HfAg2S3 (Cmce) / HSE / theoretical band gap: 1.96 eV
Al4ThC4 (I4/m) / HSE06 + spin-orbit coupling / undoped conductivity over relaxation time (300 K): 0.0028 ×10¹⁸ per Ω m s / undoped conductivity over relaxation time (600 K): 0.25 ×10¹⁸ per Ω m s / undoped conductivity over relaxation time (900 K): 1.5 ×10¹⁸ per Ω m s
La2Te4O11 (C2/c), (001) surface, ending in half a plane of O over Te, from the bulk band edges / r²SCAN / surface ionization energy: 5.76 eV
Y2HfN3 (Immm) / r²SCAN / electron phonon coupling lambda: 0.40 / three lowest branches share of lambda: 21 % / superconducting temperature: 0.57 K / superconducting temperature anisotropic: 0.64 K / superconducting temperature by McMillan's formula: 0.71 K / superconducting temperature by Allen and Dynes formula: 0.72 K
C9H7ClN2 (P-1) / r²SCAN + spin-orbit coupling / valence spin splitting: 0.00 meV / valence spin splitting coefficient α: 0.00 eV Å / conduction spin splitting: 0.00 meV / conduction spin splitting coefficient α: 0.00 eV Å
Ni4LuP2 (P4_2/mnm) / r²SCAN / volume: 12.4 Å³/atom
MoNb2O8 (Cmm2), +3% isotropic strain within the (001) plane / r²SCAN (remark: doubtful: two programs disagree under PBEsol) / energy relative to the unstrained cell: 35.81 meV/atom
Na (100)/NbP (001) / r²SCAN+rVV10 / shortest distance across: 3.17 Å
Ag2ZnGeTe4 (I-4) / r²SCAN+rVV10 / electrons per atom (filled shells, Ge 4p): 2.4 / electrons per atom (filled shells, Te 5s): 1.8 / band centre from the valence band top (filled shells, Te 5s): -11.47 eV / electrons per atom (filled shells, Te 5p): 4.6 / band centre from the valence band top (filled shells, Te 5p): -2.86 eV
Pu2PaF12 (C2/m) / r²SCAN+U / mean Bader basin volume (Pa): 13.7 Å³ / mean Bader basin volume (Pu): 16.6 Å³ / mean Bader basin volume (F): 14.6 Å³
TlBaO6I (P312), neutral native oxygen interstitial, 27-atom supercell, elemental reference states / r²SCAN / defect formation energy: 1.48 eV
AuVTi (P4/nmm) / r²SCAN + spin-orbit coupling / orbital moments (spins along c, V): -0.016 μB / orbital moments (spins along a, Ti): 0.000 μB / orbital moments (spins along a, V): -0.014 μB